DFT results

formula; space group; functional; SOC-induced band gap narrowing (HSE06) [eV]
rock-salt LaAs; Fm-3m; HSE06 with spin-orbit coupling; 0.00